Simulation summary

monoclinic MoTe2O7 (P2_1/c) / r²SCAN / total magnetic moment per atom 0.0 Bohr magnetons per atom